Calculated properties

Sc4MgRhCu2 (R-3m)
functional: DFT-r2SCAN
distance to the convex hull: 37 meV/atom
E_coh per atom: 4.26 eV/atom
D(E_F): 0.72 per eV per atom
Sommerfeld constant without mass enhancement: 13.68 mJ/(mol K²)
density: 4.94 g/cm³

Ca3Ni2Cu2P4 (P-3m1)
functional: DFT-r2SCAN
distance to the convex hull: 50 meV/atom
E_coh per atom: 4.27 eV/atom
D(E_F): 0.32 per eV per atom
Sommerfeld constant without mass enhancement: 8.4 mJ/(mol K²)
density: 4.26 g/cm³

NiPd6Sb2 (R-3m)
functional: DFT-r2SCAN
distance to the convex hull: 107 meV/atom
E_coh per atom: 4.09 eV/atom
D(E_F): 0.58 per eV per atom
Sommerfeld constant without mass enhancement: 12.42 mJ/(mol K²)
density: 10.57 g/cm³
ΔH_f (incl. SOC): -0.265 eV/atom

La2Ir2Ga (Immm)
functional: DFT-r2SCAN
distance to the convex hull: 40 meV/atom
E_coh per atom: 5.80 eV/atom
D(E_F): 0.65 per eV per atom
Sommerfeld constant without mass enhancement: 7.65 mJ/(mol K²)
density: 10.94 g/cm³
ΔH_f (incl. SOC): -0.798 eV/atom

Y2MgRh2 (C2/c)
functional: DFT-r2SCAN
distance to the convex hull: 33 meV/atom
E_coh per atom: 4.88 eV/atom
D(E_F): 0.51 per eV per atom
Sommerfeld constant without mass enhancement: 5.95 mJ/(mol K²)
density: 6.44 g/cm³

Pd6PtAg5 (Immm)
functional: DFT-r2SCAN
distance to the convex hull: 28 meV/atom
E_coh per atom: 3.76 eV/atom
D(E_F): 0.69 per eV per atom
Sommerfeld constant without mass enhancement: 19.4 mJ/(mol K²)
density: 12 g/cm³
ΔH_f (incl. SOC): -0.045 eV/atom

BiZr4N2S (P-6m2)
functional: DFT-r2SCAN
distance to the convex hull: 118 meV/atom
E_coh per atom: 6.14 eV/atom
D(E_F): 0.44 per eV per atom
Sommerfeld constant without mass enhancement: 8.32 mJ/(mol K²)
density: 7.95 g/cm³
ΔH_f (incl. SOC): -1.435 eV/atom

Sr2CaPt2 (Immm)
functional: DFT-r2SCAN
distance to the convex hull: 53 meV/atom
E_coh per atom: 4.20 eV/atom
D(E_F): 0.37 per eV per atom
Sommerfeld constant without mass enhancement: 4.35 mJ/(mol K²)
density: 7.23 g/cm³
ΔH_f (incl. SOC): -0.748 eV/atom

MgCu4As2 (P42/mnm)
functional: DFT-r2SCAN
distance to the convex hull: 58 meV/atom
E_coh per atom: 3.43 eV/atom
D(E_F): 0.16 per eV per atom
Sommerfeld constant without mass enhancement: 2.66 mJ/(mol K²)
density: 6.87 g/cm³

AuSb2Se (Pmmm)
functional: DFT-r2SCAN
distance to the convex hull: 107 meV/atom
E_coh per atom: 2.81 eV/atom
D(E_F): 0.39 per eV per atom
Sommerfeld constant without mass enhancement: 3.68 mJ/(mol K²)
density: 9.05 g/cm³
ΔH_f (incl. SOC): -0.045 eV/atom

ScPd2Au (P4/mmm)
functional: DFT-r2SCAN
distance to the convex hull: 0.0 meV/atom
E_coh per atom: 4.78 eV/atom
D(E_F): 0.19 per eV per atom
Sommerfeld constant without mass enhancement: 1.76 mJ/(mol K²)
density: 11.63 g/cm³
ΔH_f (incl. SOC): -0.877 eV/atom

ZrIr6Al5 (Cmmm)
functional: DFT-r2SCAN
distance to the convex hull: 51 meV/atom
E_coh per atom: 6.52 eV/atom
D(E_F): 0.24 per eV per atom
Sommerfeld constant without mass enhancement: 6.8 mJ/(mol K²)
density: 13.38 g/cm³
ΔH_f (incl. SOC): -0.961 eV/atom

MgRh5In4 (P4/mmm)
functional: DFT-r2SCAN
distance to the convex hull: 30 meV/atom
E_coh per atom: 4.40 eV/atom
D(E_F): 0.24 per eV per atom
Sommerfeld constant without mass enhancement: 5.6 mJ/(mol K²)
density: 10.28 g/cm³

Sc2Ag4Zn3 (Fmmm)
functional: DFT-r2SCAN
distance to the convex hull: 0.0 meV/atom
E_coh per atom: 2.94 eV/atom
D(E_F): 0.53 per eV per atom
Sommerfeld constant without mass enhancement: 11.34 mJ/(mol K²)
density: 7.79 g/cm³

Y6Mg23Zn (Fm-3m)
functional: DFT-r2SCAN
distance to the convex hull: 6 meV/atom
E_coh per atom: 2.28 eV/atom
D(E_F): 0.62 per eV per atom
Sommerfeld constant without mass enhancement: 43.8 mJ/(mol K²)
density: 2.62 g/cm³

CaAu2Si2 (P4/nmm)
functional: DFT-r2SCAN
distance to the convex hull: 42 meV/atom
E_coh per atom: 4.12 eV/atom
D(E_F): 0.33 per eV per atom
Sommerfeld constant without mass enhancement: 3.85 mJ/(mol K²)
density: 8.58 g/cm³
ΔH_f (incl. SOC): -0.501 eV/atom

Sr3Pd4As4 (Immm)
functional: DFT-r2SCAN
distance to the convex hull: 19 meV/atom
E_coh per atom: 4.00 eV/atom
D(E_F): 0.49 per eV per atom
Sommerfeld constant without mass enhancement: 12.8 mJ/(mol K²)
density: 6.85 g/cm³

RhAu3Zn6 (P21/m)
functional: DFT-r2SCAN
distance to the convex hull: 44 meV/atom
E_coh per atom: 2.70 eV/atom
D(E_F): 0.26 per eV per atom
Sommerfeld constant without mass enhancement: 6.1 mJ/(mol K²)
density: 12.04 g/cm³
ΔH_f (incl. SOC): -0.254 eV/atom

ScPtCu2 (Pmmn)
functional: DFT-r2SCAN
distance to the convex hull: 47 meV/atom
E_coh per atom: 4.99 eV/atom
D(E_F): 0.40 per eV per atom
Sommerfeld constant without mass enhancement: 3.72 mJ/(mol K²)
density: 10.46 g/cm³
ΔH_f (incl. SOC): -0.599 eV/atom

Zr4PdAl (I422)
functional: DFT-r2SCAN
distance to the convex hull: 37 meV/atom
E_coh per atom: 5.49 eV/atom
D(E_F): 1.05 per eV per atom
Sommerfeld constant without mass enhancement: 14.82 mJ/(mol K²)
density: 6.73 g/cm³

La3Sn5 (Cmcm)
functional: DFT-r2SCAN
distance to the convex hull: 7 meV/atom
E_coh per atom: 4.31 eV/atom
D(E_F): 0.70 per eV per atom
Sommerfeld constant without mass enhancement: 13.12 mJ/(mol K²)
density: 7.13 g/cm³
ΔH_f (incl. SOC): -0.796 eV/atom

VNiRhPd (I-4m2)
functional: DFT-r2SCAN
distance to the convex hull: 95 meV/atom
E_coh per atom: 4.93 eV/atom
D(E_F): 1.07 per eV per atom
Sommerfeld constant without mass enhancement: 10.12 mJ/(mol K²)
density: 10.17 g/cm³

SrAu6Zn3 (P2_1/c)
functional: DFT-r2SCAN
distance to the convex hull: 53 meV/atom
E_coh per atom: 3.03 eV/atom
D(E_F): 0.28 per eV per atom
Sommerfeld constant without mass enhancement: 6.7 mJ/(mol K²)
density: 12.86 g/cm³
ΔH_f (incl. SOC): -0.361 eV/atom

MnPdAs2 (Pmn2_1)
functional: DFT-r2SCAN
distance to the convex hull: 54 meV/atom
E_coh per atom: 3.63 eV/atom
D(E_F): 0.44 per eV per atom
Sommerfeld constant without mass enhancement: 4.20 mJ/(mol K²)
density: 7.46 g/cm³

Zr6CrRu5 (Immm)
functional: DFT-r2SCAN
distance to the convex hull: 44 meV/atom
E_coh per atom: 6.31 eV/atom
D(E_F): 0.46 per eV per atom
Sommerfeld constant without mass enhancement: 13.0 mJ/(mol K²)
density: 8.77 g/cm³

Mg3Pd2In2 (R-3m)
functional: DFT-r2SCAN
distance to the convex hull: 0.0 meV/atom
E_coh per atom: 3.09 eV/atom
D(E_F): 0.26 per eV per atom
Sommerfeld constant without mass enhancement: 4.27 mJ/(mol K²)
density: 6.38 g/cm³

InCrTe2 (P-3m1)
functional: r²SCAN+rVV10
distance to the convex hull: 63 meV/atom
E_coh per atom: 3.21 eV/atom
D(E_F): 0.32 per eV per atom
Sommerfeld constant without mass enhancement: 3.04 mJ/(mol K²)
density: 6.37 g/cm³
ΔH_f (incl. SOC): -0.348 eV/atom

Ca2AlSn (P2_1/m)
functional: DFT-r2SCAN
distance to the convex hull: 63 meV/atom
E_coh per atom: 3.30 eV/atom
D(E_F): 0.39 per eV per atom
Sommerfeld constant without mass enhancement: 3.68 mJ/(mol K²)
density: 3.19 g/cm³
ΔH_f (incl. SOC): -0.549 eV/atom

Pt4CuZn3 (I4/mmm)
functional: DFT-r2SCAN
distance to the convex hull: 0.0 meV/atom
E_coh per atom: 4.41 eV/atom
D(E_F): 0.26 per eV per atom
Sommerfeld constant without mass enhancement: 4.96 mJ/(mol K²)
density: 15.46 g/cm³
ΔH_f (incl. SOC): -0.502 eV/atom

Cs5RbAu2O (I4mm)
functional: DFT-r2SCAN
distance to the convex hull: 67 meV/atom
E_coh per atom: 2.03 eV/atom
D(E_F): 0.73 per eV per atom
Sommerfeld constant without mass enhancement: 15.39 mJ/(mol K²)
density: 5.00 g/cm³
ΔH_f (incl. SOC): -0.479 eV/atom

Y2RhIr3Ga4 (P-4m2)
functional: DFT-r2SCAN
distance to the convex hull: 9 meV/atom
E_coh per atom: 5.47 eV/atom
D(E_F): 0.43 per eV per atom
Sommerfeld constant without mass enhancement: 10.1 mJ/(mol K²)
density: 10.54 g/cm³
ΔH_f (incl. SOC): -0.817 eV/atom

TiMoGaC (P-6m2)
functional: DFT-r2SCAN
distance to the convex hull: 31 meV/atom
E_coh per atom: 5.75 eV/atom
D(E_F): 0.48 per eV per atom
Sommerfeld constant without mass enhancement: 4.52 mJ/(mol K²)
density: 7.06 g/cm³